Calculated properties

When orthorhombic TbFeC₂ [Amm2, orthorhombic] is calculated with r2SCAN, the principal component of the electric field gradient at the iron site is -4.14 ×10²¹ V/m², the electric field gradient asymmetry η at the iron nucleus is 0.44, the principal component of the electric field gradient at the carbon site is 2.18 ×10²¹ V/m² and the electric field gradient asymmetry η at the carbon nucleus is 0.55. We ran r2SCAN on HfZrSi [Ima2] and found that its principal component of the electric field gradient at the hafnium site is 7.05 ×10²¹ V/m², its electric field gradient asymmetry η at the hafnium nucleus is 0.68, its absolute value of the nuclear quadrupole coupling constant of hafnium is 575 MHz, its highest Hf NQR frequency is 117 MHz, its principal component of the electric field gradient at the zirconium site is 3.17 ×10²¹ V/m² and its electric field gradient asymmetry η at the zirconium nucleus is 0.44. When trigonal AgCoIrO₆ [P3̄1c, trigonal] is calculated with r²SCAN+U, the principal component of the electric field gradient at the oxygen site is -7.29 ×10²¹ V/m², the electric field gradient asymmetry η at the oxygen nucleus is 0.66, the absolute value of the nuclear quadrupole coupling constant of oxygen is 4.51 MHz and the highest O NQR frequency is 1.26 MHz. When TlMoO2F3 [Imma] is calculated with r²SCAN+rVV10, the principal component of the electric field gradient at the thallium site is 11.5 ×10²¹ V/m², the electric field gradient asymmetry η at the thallium nucleus is 0.69, the principal component of the electric field gradient at the molybdenum site is -5.97 ×10²¹ V/m², the electric field gradient asymmetry η at the molybdenum nucleus is 0.20, the absolute value of the nuclear quadrupole coupling constant of molybdenum is 3.18 MHz and the highest Mo NQR frequency is 0.946 MHz. When DyCo4B4 [P42/nmc] is calculated with r2SCAN, the principal component of the electric field gradient at the cobalt site is -2.16 ×10²¹ V/m², the electric field gradient asymmetry η at the cobalt nucleus is 0.80, the absolute value of the nuclear quadrupole coupling constant of cobalt is 21.9 MHz, the highest Co NQR frequency is 4.38 MHz, the principal component of the electric field gradient at the boron site is -0.60 ×10²¹ V/m² and the electric field gradient asymmetry η at the boron nucleus is 0.30. When rhombohedral SrIrF₆ [R3̄, rhombohedral] is calculated with r2SCAN, the principal component of the electric field gradient at the strontium site is -0.83 ×10²¹ V/m², the electric field gradient asymmetry η at the strontium nucleus is 0.00, the absolute value of the nuclear quadrupole coupling constant of strontium is 6.15 MHz, the highest Sr NQR frequency is 1.02 MHz, the principal component of the electric field gradient at the fluorine site is 16.5 ×10²¹ V/m² and the electric field gradient asymmetry η at the fluorine nucleus is 0.20. When Sr2LaSi4 [Immm] is calculated with r2SCAN, the principal component of the electric field gradient at the strontium site is -0.84 ×10²¹ V/m², the electric field gradient asymmetry η at the strontium nucleus is 0.36, the absolute value of the nuclear quadrupole coupling constant of strontium is 6.17 MHz, the highest Sr NQR frequency is 1.02 MHz, the principal component of the electric field gradient at the lanthanum site is -2.86 ×10²¹ V/m² and the electric field gradient asymmetry η at the lanthanum nucleus is 0.66. We ran r²SCAN+U on tetragonal BaMn₄O₈ [I4/m, tetragonal] and found that its principal component of the electric field gradient at the barium site is 19.0 ×10²¹ V/m², its electric field gradient asymmetry η at the barium nucleus is 0.00, its absolute value of the nuclear quadrupole coupling constant of barium is 108 MHz, its highest Ba NQR frequency is 54.2 MHz, its principal component of the electric field gradient at the manganese site is 1.27 ×10²¹ V/m² and its electric field gradient asymmetry η at the manganese nucleus is 0.59. We ran r2SCAN on trigonal YAg₃Se₃ [P3̄1m, trigonal] and found that its principal component of the electric field gradient at the silver site is -2.32 ×10²¹ V/m², its electric field gradient asymmetry η at the silver nucleus is 0.98, its principal component of the electric field gradient at the yttrium site is 2.32 ×10²¹ V/m², its electric field gradient asymmetry η at the yttrium nucleus is 0.00, its principal component of the electric field gradient at the selenium site is 5.49 ×10²¹ V/m² and its electric field gradient asymmetry η at the selenium nucleus is 0.07. We ran r2SCAN on monoclinic Zr₂Nb₄C₃P₃ [C2/c, monoclinic] and found that its principal component of the electric field gradient at the zirconium site is -3.04 ×10²¹ V/m², its electric field gradient asymmetry η at the zirconium nucleus is 0.34, its absolute value of the nuclear quadrupole coupling constant of zirconium is 13.0 MHz and its highest Zr NQR frequency is 3.80 MHz. We ran r²SCAN+U on monoclinic BaFePoO₆ [C2, monoclinic] and found that its principal component of the electric field gradient at the barium site is -9.48 ×10²¹ V/m², its electric field gradient asymmetry η at the barium nucleus is 0.27, its absolute value of the nuclear quadrupole coupling constant of barium is 54.1 MHz, its highest Ba NQR frequency is 27.4 MHz, its principal component of the electric field gradient at the iron site is 0.59 ×10²¹ V/m² and its electric field gradient asymmetry η at the iron nucleus is 0.17. When trigonal Ba₃Sr₂Au₄Zn₂ [P3̄m1, trigonal] is calculated with r²SCAN+rVV10, the principal component of the electric field gradient at the strontium site is 1.51 ×10²¹ V/m², the electric field gradient asymmetry η at the strontium nucleus is 0.00, the absolute value of the nuclear quadrupole coupling constant of strontium is 11.2 MHz, the highest Sr NQR frequency is 1.86 MHz, the principal component of the electric field gradient at the zinc site is 7.96 ×10²¹ V/m² and the electric field gradient asymmetry η at the zinc nucleus is 0.00. When orthorhombic ZrNb₂As [Cmcm, orthorhombic] is calculated with r2SCAN, the principal component of the electric field gradient at the zirconium site is 4.26 ×10²¹ V/m², the electric field gradient asymmetry η at the zirconium nucleus is 0.90, the absolute value of the nuclear quadrupole coupling constant of zirconium is 18.1 MHz, the highest Zr NQR frequency is 4.87 MHz, the principal component of the electric field gradient at the niobium site is -5.35 ×10²¹ V/m² and the electric field gradient asymmetry η at the niobium nucleus is 0.49. We ran r2SCAN on monoclinic Ca₂MgPt₂In₃ [Cm, monoclinic] and found that its principal component of the electric field gradient at the magnesium site is 1.32 ×10²¹ V/m², its electric field gradient asymmetry η at the magnesium nucleus is 0.47, its absolute value of the nuclear quadrupole coupling constant of magnesium is 6.34 MHz and its highest Mg NQR frequency is 1.83 MHz. When YRh2Ir [R-3m] is calculated with r2SCAN, the principal component of the electric field gradient at the rhodium site is -3.30 ×10²¹ V/m². We ran r²SCAN+rVV10 on monoclinic IOCl [P2₁/c, monoclinic] and found that its principal component of the electric field gradient at the iodine site is -175 ×10²¹ V/m², its electric field gradient asymmetry η at the iodine nucleus is 0.17, its absolute value of the nuclear quadrupole coupling constant of iodine is 2913 MHz, its highest I NQR frequency is 869 MHz, its principal component of the electric field gradient at the chlorine site is 20.2 ×10²¹ V/m² and its electric field gradient asymmetry η at the chlorine nucleus is 0.35.